First-principles data

We ran r²SCAN on Cs3 Cu2 P2 Rb1 (Pm) ((100) plane strained biaxially by -2.4%) and found that its largest Rb–ligand distance in the first coordination shell is 4.087 Å.